Computed values

Crystal & Space group & Method & Result \\
\hline
inverse perovskite lithium strontium hydride & - & r²SCAN+rVV10 & net moment 0.00 μB/formula unit \\
Zn$_{5}$TeSe$_{4}$ & R3m & r2SCAN & net magnetic moment 0.00 μB/formula unit \\